Within r²SCAN, HfZr$_{2}$Co (Pnma) is found to have a states at Fermi level with spin-orbit coupling of 1.20 per eV per atom and a cohesive energy with spin-orbit coupling of 5.57 eV/atom.
AgRhIO$_{6}$ (P$\bar{3}$1c) was studied in r²SCAN, where its states at Fermi level with spin-orbit coupling equals 0.33 per eV per atom.
NaLi$_{2}$Np$_{2}$O$_{7}$ (I4/mmm) was studied in r²SCAN, where its states at Fermi level with spin-orbit coupling equals 0.31 per eV per atom.
Within r²SCAN, Ba$_{5}$Rh$_{2}$Au$_{2}$ (Cmce) is found to have a states at Fermi level with spin-orbit coupling of 0.66 per eV per atom.
Within r²SCAN, Ti2Ni-type Hf$_{2}$Co is found to have a states at Fermi level with spin-orbit coupling of 0.93 per eV per atom and a cohesive energy with spin-orbit coupling of 5.76 eV/atom.
monoclinic Pd3AuTe8 (No. 12) was studied in r2SCAN+rVV10, where its states at Fermi level with spin-orbit coupling equals 0.56 per eV per atom.
La$_{2}$W$_{2}$N$_{5}$H (Amm2) was studied in r²SCAN, where its states at Fermi level with spin-orbit coupling equals 0.25 per eV per atom and its cohesive energy with spin-orbit coupling equals 6.03 eV/atom.
YTaN2 (P63/mmc) was studied in r²SCAN, where its states at Fermi level with spin-orbit coupling equals 0.02 per eV per atom and its cohesive energy with spin-orbit coupling equals 6.92 eV/atom.
Zr$_{2}$Ni$_{2}$Sb (P4/mbm) was studied in r²SCAN, where its states at Fermi level with spin-orbit coupling equals 0.41 per eV per atom.
Li$_{2}$Pt$_{3}$Sb$_{2}$ (R3m) was studied in r²SCAN, where its states at Fermi level with spin-orbit coupling equals 0.45 per eV per atom.
Hf8In2C3N3 (P-3m1) was studied in r²SCAN, where its states at Fermi level with spin-orbit coupling equals 0.21 per eV per atom.
Sr$_{3}$Au$_{2}$Sn$_{2}$ (C2/m) was studied in r²SCAN, where its states at Fermi level with spin-orbit coupling equals 0.38 per eV per atom.
Within r²SCAN, InSn4Bi (C2/m) is found to have a states at Fermi level with spin-orbit coupling of 0.48 per eV per atom.
Within r²SCAN, Pd5Ag2Au2 (P-1) is found to have a states at Fermi level with spin-orbit coupling of 0.70 per eV per atom.
Within r²SCAN, TiMnPt$_{6}$ (P4/mmm) is found to have a states at Fermi level with spin-orbit coupling of 0.68 per eV per atom and a cohesive energy with spin-orbit coupling of 5.57 eV/atom.
Within r²SCAN, Ta$_{2}$Co$_{2}$Ir (P4/mbm) is found to have a states at Fermi level with spin-orbit coupling of 0.38 per eV per atom and a cohesive energy with spin-orbit coupling of 6.47 eV/atom.
Within r²SCAN, ScPtSi$_{3}$ (P2/m) is found to have a states at Fermi level with spin-orbit coupling of 0.25 per eV per atom and a cohesive energy with spin-orbit coupling of 5.31 eV/atom.
Within r²SCAN, Yb$_{2}$Ru$_{3}$RhSi$_{4}$ (P$\bar{4}$m2) is found to have a states at Fermi level with spin-orbit coupling of 1.38 per eV per atom.
La6Sb5S (C2/m) was studied in r2SCAN+rVV10, where its states at Fermi level with spin-orbit coupling equals 0.23 per eV per atom.
Within r²SCAN, Sr$_{2}$CaTaO$_{6}$ (P2$_{1}$/c) is found to have a states at Fermi level with spin-orbit coupling of 0.43 per eV per atom.
Within r²SCAN, Hf$_{9}$In$_{2}$Ga (P4/mmm) is found to have a states at Fermi level with spin-orbit coupling of 0.73 per eV per atom.
La6GaTe5 (C2/m) was studied in r2SCAN+rVV10, where its states at Fermi level with spin-orbit coupling equals 0.50 per eV per atom.
Within r²SCAN, Mg$_{2}$Au$_{2}$Zn (Immm) is found to have a states at Fermi level with spin-orbit coupling of 0.34 per eV per atom.
Within r²SCAN, W2PdPt8 (C2/m) is found to have a states at Fermi level with spin-orbit coupling of 0.78 per eV per atom.
Bi3TeO7 (C2221) was studied in r²SCAN, where its states at Fermi level with spin-orbit coupling equals 0.14 per eV per atom.
Within r²SCAN, Mg$_{3}$NiPt$_{12}$ (P4/mmm) is found to have a states at Fermi level with spin-orbit coupling of 0.94 per eV per atom and a cohesive energy with spin-orbit coupling of 4.93 eV/atom.
Mg6Ir2Pt (P-3m1) was studied in r²SCAN, where its states at Fermi level with spin-orbit coupling equals 0.21 per eV per atom and its cohesive energy with spin-orbit coupling equals 3.56 eV/atom.
HfZrSi4 (Amm2) was studied in r²SCAN, where its states at Fermi level with spin-orbit coupling equals 0.22 per eV per atom and its cohesive energy with spin-orbit coupling equals 5.64 eV/atom.
Within r²SCAN, EuAu$_{2}$ (Imma) is found to have a states at Fermi level with spin-orbit coupling of 0.59 per eV per atom.
MgPd9Te2 (P4/mmm) was studied in r²SCAN, where its states at Fermi level with spin-orbit coupling equals 0.66 per eV per atom.
Within r²SCAN, Ca2Ir4AlGe3 (P-4m2) is found to have a states at Fermi level with spin-orbit coupling of 0.40 per eV per atom.
Within r²SCAN, MgPt$_{2}$Ag (P4/mmm) is found to have a states at Fermi level with spin-orbit coupling of 0.46 per eV per atom.